A Si-site vacancy adjacent to substitutional vanadium on the Si site in 4H-CSi was studied in HSE06 (remark: V_Si–v_Si can rearrange into a lower defect), where its ε(2-/-) − Ev equals 2.32 eV, its Ec − ε(2-/-) equals 0.82 eV, its ε(3-/2-) − Ev equals 2.67 eV and its Ec − ε(3-/2-) equals 0.47 eV.
Within r2SCAN with HSE06 band edges, Zr on La's site in LaCuHf2N4 (Cmcm) (remark: further charges may be stable) is found to have an ε(0/+) − Ev of 1.00 eV and a donor ionization energy (0/+) of 0.00 eV.
Within HSE06, substitutional F on the N site adjacent to substitutional Ca on the Ga site (F_N–Ca_Ga) in wurtzite GaN (P63mc) is found to have an ε(-/+) − Ev of 3.12 eV and an Ec − ε(-/+) of 0.08 eV.
Within r2SCAN with HSE06 band edges, a Ba-site vacancy (V_Ba) in 1:2 ordered perovskite Ba3MgO9Ta2 (crystallographic site 2d, x/a = 1/3, y/b = 2/3, z/c = 0.34) (remark: further charges may be stable) is found to have an ε(-/2+) − Ev of 0.35 eV, an Ec − ε(-/2+) of 4.50 eV, an ε(2-/-) − Ev of 0.88 eV and an Ec − ε(2-/-) of 3.98 eV.
Sr vacancy in SrCa5O6 (C2/m) was studied in HSE06, where its ε(2-/-) − Ev equals 0.86 eV and its Ec − ε(2-/-) equals 4.34 eV.
Within HSE06, an interstitial H atom (H_i) in Cu4S16Zr7 (R3m) is found to have an ε(0/+) − Ev of 1.09 eV and a donor ionization energy (0/+) of 0.00 eV.
Cl on O's site in amorphous TeO2 (mean over sites) was studied in HSE06 (remark: this method failed its lab check; a learned potential made the glass), where its ε(0/+) − Ev equals 2.74 eV and its donor ionization energy (0/+) equals 1.18 eV.
Substitutional In on the Sn site (In_Sn) in K3PaS6Sn2 (C2/m) was studied in HSE06 (remark: further charges may be stable), where its ε(-/+) − Ev equals 1.04 eV and its Ec − ε(-/+) equals 1.02 eV.
Within r2SCAN with HSE06 band edges, substitutional S on the Cl site (S_Cl) in Suzuki phase CdCl8Na6 (24e Wyckoff site, (x, y, z) = (0.24, 0, 0)) is found to have an acceptor ionization energy (-/0) of 2.54 eV and an Ec − ε(-/0) of 3.06 eV.
Lu vacancy in M'-LuTaO4 (P2/c) was studied in HSE06, where its ε(2+/3+) − Ev equals 1.11 eV, its Ec − ε(2+/3+) equals 4.65 eV, its acceptor ionization energy (-/0) equals 1.45 eV and its Ec − ε(-/0) equals 4.30 eV.
Zn vacancy in AgZn2GaSe4 (I-42m) was studied in HSE06, where its ε(0/2+) − Ev equals 0.21 eV and its Ec − ε(0/2+) equals 1.63 eV.
Substitutional Ni on the Sn site (Ni_Sn) in F4Sn (I4/mmm) was studied in r2SCAN+rVV10 with HSE06 band edges, where its acceptor ionization energy (-/0) equals 2.23 eV, its Ec − ε(-/0) equals 3.44 eV and its ε(2-/-) − Ev equals 4.90 eV.
Within HSE06, N on the Zn site (N_Zn) in N4WZn3 (Pmn21) (4b (0.25, 0.33, 0.5)) is found to have an acceptor ionization energy (-/0) of 1.51 eV, an Ec − ε(-/0) of 2.34 eV, an ε(2-/-) − Ev of 2.32 eV, an Ec − ε(2-/-) of 1.53 eV, an ε(3-/2-) − Ev of 3.22 eV and an Ec − ε(3-/2-) of 0.63 eV.
Mg on the Mo site (Mg_Mo) in Ba2MgMoO6 (Fm-3m) was studied in HSE06 (remark: further charges may be stable), where its ε(0/+) − Ev equals 0.54 eV, its donor ionization energy (0/+) equals 2.92 eV, its acceptor ionization energy (-/0) equals 1.23 eV, its Ec − ε(-/0) equals 2.23 eV, its ε(3-/-) − Ev equals 1.52 eV and its Ec − ε(3-/-) equals 1.94 eV.
A Mo-site vacancy (V_Mo) in La6MoO12 (R-3) was studied in r2SCAN with HSE06 band edges, where its ε(0/+) − Ev equals 1.48 eV, its donor ionization energy (0/+) equals 2.24 eV, its ε(2-/0) − Ev equals 1.60 eV, its Ec − ε(2-/0) equals 2.12 eV, its ε(3-/2-) − Ev equals 1.83 eV and its Ec − ε(3-/2-) equals 1.89 eV.
A Ga-site vacancy (V_Ga) in GaLaO5Sr2 (Fmmm) was studied in r2SCAN with HSE06 band edges (remark: further charges may be stable), where its ε(0/+) − Ev equals 0.66 eV, its donor ionization energy (0/+) equals 4.33 eV, its acceptor ionization energy (-/0) equals 0.85 eV, its Ec − ε(-/0) equals 4.14 eV, its ε(3-/-) − Ev equals 1.61 eV and its Ec − ε(3-/-) equals 3.38 eV.
Within DD-RSH-CAM, a N-site vacancy (V_N) in BeGeN2 (Pna21) (Wyckoff position 4a (0.07, 0.12, 0.37)) (remark: further charges may be stable) is found to have an ε(0/+) − Ev of 3.71 eV, a donor ionization energy (0/+) of 1.96 eV, an acceptor ionization energy (-/0) of 4.36 eV and an Ec − ε(-/0) of 1.31 eV.
A S self-interstitial (S_i) in cubic In2S4Zn was studied in r2SCAN with HSE06 band edges (remark: further charges may be stable), where its ε(3+/4+) − Ev equals 0.21 eV, its Ec − ε(3+/4+) equals 2.15 eV, its ε(2+/3+) − Ev equals 0.37 eV, its Ec − ε(2+/3+) equals 1.99 eV, its ε(0/2+) − Ev equals 0.85 eV and its Ec − ε(0/2+) equals 1.51 eV.
Within HSE06, interstitial H in CuInSiS4 (I-4) is found to have an ε(-/+) − Ev of 1.97 eV and an Ec − ε(-/+) of 0.75 eV.
Interstitial H in AgCuCdGeSe4 (I-4) was studied in HSE06, where its ε(0/+) − Ev equals 0.81 eV and its donor ionization energy (0/+) equals 0.00 eV.
Substitutional Nb on the Hf site adjacent to substitutional N on the O site (Nb_Hf–N_O) in m-HfO2 was studied in r2SCAN (remark: the host may rearrange around N_O–Nb_Hf(+4)), where its ε(4+/5+) − Ev equals 0.10 eV and its ε(3+/4+) − Ev equals 0.36 eV.
Substitutional Mg on the Er site (Mg_Er) in elpasolite Cl6Cs2ErNa was studied in HSE06 (remark: further charges may be stable; 4f levels left out), where its ε(0/+) − Ev equals 1.03 eV, its donor ionization energy (0/+) equals 5.68 eV, its acceptor ionization energy (-/0) equals 1.10 eV and its Ec − ε(-/0) equals 5.62 eV.
S on the Zn site (S_Zn) in ordered Mg0.75Zn0.25S (P-43m) was studied in HSE06, where its acceptor ionization energy (-/0) equals 2.35 eV, its Ec − ε(-/0) equals 1.75 eV, its ε(2-/-) − Ev equals 2.64 eV and its Ec − ε(2-/-) equals 1.46 eV.
A Te-site vacancy (V_Te) in MoSe2Te2W (P-6m2) was studied in DD-RSH-CAM, where its acceptor ionization energy (-/0) equals 1.04 eV and its Ec − ε(-/0) equals 0.01 eV.